Simulation summary

At the r²SCAN+rVV10 level, SrMgSbI (R-3m) shows a calculated smallest valence-to-conduction band separation at the same k-point of 2.40 eV and a calculated band gap including spin-orbit coupling of 1.60 eV.

At the r2SCAN level, Sr2Sc2O5 (Pbam) shows an E_form of -3.4 eV atom⁻¹.

According to r2SCAN, a crystalline Hf3V gate electrode on a-Al2O3, with 4.5 interfacial O atoms per nm² (remark: a learned potential made the glass; this method failed its lab check) has an effective work function of the metal on the dielectric of 3.479 eV.

At the PBEsol level, rhombohedral In4CuNi2 (R-3m, no. 166) shows an elastic stiffness coefficient c33 of 108.0 GPa, an elastic stiffness coefficient c44 of 37.56 GPa, a Poisson's ratio (Voigt–Reuss–Hill average) of 0.376, a vL (polycrystal) of 3.860 km/s, a speed of sound (shear waves, polycrystal) of 1.721 km/s and an elastic Debye temperature θD of 218.8 K.